Fm-3m LiCl(100) on C2/c BiVO4(010) | r²SCAN+rVV10 | interfacial work of separation: 0.693 J m-2 | shortest interatomic distance across the interface: 2.02 Å | interface dipole: -0.115 eV
Pd5Ni in P4/mmm, No. 123 | DFT (r2SCAN) | lowest zone-centre optic mode frequency (negative when imaginary): 56.80 cm-1
CaLaFe4Si4 in P4/mmm, on the lattice of CaLaFe4Ge4 | AM05 | calculated band-gap energy: 0.00 eV
MgCu2Ga in Fm-3m, No. 225 | DFT (r2SCAN) | Cu 3d electron count per atom (filled states): 9.8 | copper 3d band centre (filled states only, Fermi level at zero): -3.64 eV | Ga 4s electron count per atom (filled states): 1.4 | gallium 4s band centre (filled states only, Fermi level at zero): -7.16 eV | Ga 4p electron count per atom (filled states): 3.3 | gallium 4p band centre (filled states only, Fermi level at zero): -3.52 eV